Computed values

formula & symmetry & theory & result \\
\hline
Zn4SiTe6 & P21, no. 4 & r2SCAN+rVV10 & unit cell volume 640.9 Å³; number of formula units Z 2 \\
Cs2AgAuS2 & C2/m, no. 12 & r2SCAN+rVV10 & unit cell volume (12 atoms) 384.2 Å³ \\
RuIrGa2 & P4/mmm, no. 123 & DFT-LDA & unit cell volume (4 atoms) 53.01 Å³ \\
Ta8Rh & R-3 & r²SCAN & unit cell volume (hexagonal axes, 27 atoms) 471.4 Å³; volume per atom 17.46 Å³ \\
RhAl3 & Pm-3m, no. 221 & GGA-PBE & unit cell volume 58.17 Å³; number of atoms in the cell 4 \\
CsUSe2 & R-3m, no. 166 & r2SCAN+rVV10 & unit cell volume (hexagonal axes, Z = 3) 403.4 Å³; volume per atom 33.62 Å³ \\
CuPtNi2Al2 & Amm2 & EAM (force field) & unit cell volume (12 atoms) 158.9 Å³; volume per atom 13.24 Å³ \\
CuZnO2 & P3m1, no. 156 & GGA-PBEsol & unit cell volume 45.93 Å³; number of atoms in the cell 4 \\
GeMoO4 & C2/m, no. 12 & r2SCAN+U & unit cell volume (24 atoms) 249.1 Å³ \\
WMo3S6Te2 & P3m1, no. 156 & r2SCAN+rVV10 & unit cell volume (12 atoms) 237.7 Å³ \\
B6P & R-3m, no. 166 & GGA-PBE & unit cell volume (hexagonal axes, 42 atoms) 368.8 Å³ \\
Mn2Ni4HgSi & R-3m, no. 166 & SevenNet-l3i5 (machine-learned potential) & unit cell volume (hexagonal axes, 24 atoms) 305.3 Å³ \\
Fe3CoPt4 & P4/mmm, no. 123 & GGA-PBEsol & unit cell volume (8 atoms) 106.4 Å³ \\
Au2Ag3 & Immm & GGA-PBEsol & unit cell volume (Z = 2) 168.6 Å³ \\
YAuO2 & R-3m, no. 166 & r2SCANh & unit cell volume (hexagonal axes, 12 atoms) 196.9 Å³; volume per atom 16.41 Å³ \\
Y8GeP3Te4 & R-3m, no. 166 & r2SCAN+rVV10 & unit cell volume (hexagonal axes) 1251 Å³; number of formula units Z 3 \\
BaAu5 & P6/mmm, no. 191 & GGA-PBEsol & unit cell volume 128.3 Å³; number of atoms in the cell 6 \\
AsSb2Te4 & R-3m, no. 166 & rVV10 & unit cell volume (hexagonal axes) 674.1 Å³; number of atoms in the cell 21 \\
Lu2NCl3 & C2/c & GGA-PBE & unit cell volume (24 atoms) 561.8 Å³; volume per atom 23.41 Å³ \\
Rb3TaO8 & I-42m, no. 121 & GGA-PBEsol & unit cell volume 397.2 Å³; number of formula units Z 2 \\
Pd4GaAl4 & P-4c2 & r²SCAN & unit cell volume 598.7 Å³; number of atoms in the cell 36 \\
Zn8Ta7O24(NSO3) & Pm, no. 6 & r2SCANh & unit cell volume 577.7 Å³; number of formula units Z 1; volume per atom 13.13 Å³ \\
ordoñezite (ZnSb2O6) & - & HSE & unit cell volume 203.2 Å³; number of atoms in the cell 18; volume per atom 11.29 Å³ \\
AuTeCl8 & P-1 & r2SCAN+rVV10 & unit cell volume (20 atoms) 556.4 Å³ \\